DFT results

vdW-DF-cx predicts that TiMn2Pt (P4/mmm, No. 123) (spins parallel) has a max. atomic spin moment ms of 2.036 Bohr magnetons.

r2SCAN+U gives ZnCoF4 (P2_1/c, No. 14) a V/N of 11.6 Å³/atom.